Computed values

V2O3 (Ia-3) / SevenNet-l3i5 (machine-learned potential) / unit cell volume (80 atoms) 878.4 Å³
TiIrPd2Si4 (#6) / PW91 / volume of the unit cell (8 atoms) 118.3 Å³